| Formula | Symmetry | Method | Volume of the conventional unit cell [Å³] | Number of formula units Z |
|---|---|---|---|---|
| In2Al3SbAs4 | Cm, monoclinic | PBE+D3(BJ) | 521.7 | 2 |
| AgAuZnSiTe4 | I-4, tetragonal | PET-MAD-S 1.6 (machine-learned potential) | 474.2 | 2 |